DFT results

At the PET-MAD-S 1.6 (machine-learned potential) level, AsGaIn$_{5}$PSb$_{4}$ (Cm, #8) shows a unit cell volume of 745.9 Å³ and a number of atoms in the cell of 24.
At the r²SCAN level, La5Ga4Al (P4/mmm) shows a unit cell volume of 269.9 Å³ and a number of formula units Z of 1.
According to PET-OMAD-S (machine-learned potential), AlInNb$_{2}$O$_{8}$ (Cm, #8) has a unit cell volume of 313.9 Å³ and a number of atoms in the cell of 24.
At the BLYP level, clinopyroxene CaFeO$_{6}$Si$_{2}$ shows a unit cell volume (Z = 4) of 473.2 Å³.
According to PBEsol, AlGaMgSe$_{2}$Te$_{2}$ (C2, #5) has a unit cell volume of 395.4 Å³ and a number of atoms in the cell of 14.
According to r²SCAN, Al$_{2}$PtYZn (I4mm, #107) has a unit cell volume (10 atoms) of 184.5 Å³ and a volume per atom of 18.45 Å³.
At the r²SCAN level, CsO$_{2}$Rb$_{3}$ (P$\bar{4}$m2, #115) shows a unit cell volume of 161.9 Å³ and a number of formula units Z of 1.
At the PET-MAD-S 1.6 (machine-learned potential) level, CaCu$_{2}$ (I4/mmm, #139) shows a unit cell volume of 107.6 Å³ and a number of formula units Z of 2.
According to r²SCAN, CuInNi$_{4}$ (F$\bar{4}$3m, #216) has a unit cell volume (Z = 4) of 295.7 Å³.
According to vdW-DF-C09, Al$_{2}$GaInO$_{6}$ (P$\bar{3}$m1, #164) has a unit cell volume of 104.4 Å³ and a number of formula units Z of 1.
According to r²SCAN, CNb$_{3}$P (Cmcm, #63) has a unit cell volume (20 atoms) of 282.0 Å³.
According to r²SCAN, SrYPd2Bi3 (Pmm2) has a unit cell volume (Z = 10) of 1912 Å³.
At the r²SCAN level, AlCTaZr (P6$_{3}$mc, #186) shows a unit cell volume (Z = 2) of 125.0 Å³.
According to rVV10, C8H9FN2O3 (P-1) has a unit cell volume (46 atoms) of 407.3 Å³ and a volume per atom of 8.854 Å³.
According to rev-vdW-DF2, CaF$_{6}$MgRb$_{2}$ (Fm$\bar{3}$m, #225) has a unit cell volume (40 atoms) of 631.2 Å³.
At the HSE06 level, H$_{4}$N$_{2}$Yb (I4$_{1}$/amd, #141) shows a unit cell volume of 266.5 Å³, a number of formula units Z of 4 and a volume per atom of 9.517 Å³.
According to r²SCAN, O$_{6}$Sr$_{2}$TiZr (Fm$\bar{3}$m, #225) has a unit cell volume (40 atoms) of 521.4 Å³.
At the vdW-DF-cx level, GeO$_{7}$Sc$_{2}$Si (Cm, #8) shows a unit cell volume (22 atoms) of 263.9 Å³ and a volume per atom of 12.00 Å³.
At the MACE-MPA-0 (machine-learned potential) level, Ba3La4O9 (R3) shows a unit cell volume (hexagonal axes, 48 atoms) of 965.8 Å³.
At the r2SCAN+rVV10 level, O$_{3}$Sr (Aea2, #41) shows a unit cell volume (Z = 4) of 223.7 Å³ and a volume per atom of 13.98 Å³.
According to SevenNet-l3i5 (machine-learned potential), Hf$_{3}$Ni$_{2}$Si$_{4}$ (C2/m, #12) has a unit cell volume (Z = 2) of 273.7 Å³.
At the MACE-MPA-0 (machine-learned potential) level, Ba$_{2}$CdS$_{4}$Sr (P2/m, #10) shows a unit cell volume of 230.5 Å³ and a number of formula units Z of 1.
According to PET-OMat-S (machine-learned potential), Mg$_{4}$NiPd$_{2}$RhSb$_{4}$ (I222, #23) has a unit cell volume (24 atoms) of 479.9 Å³.
At the PET-OMAD-S (machine-learned potential) level, AlPd$_{2}$Sr$_{2}$ (Fdd2, #43) shows a unit cell volume of 950.0 Å³ and a number of atoms in the cell of 40.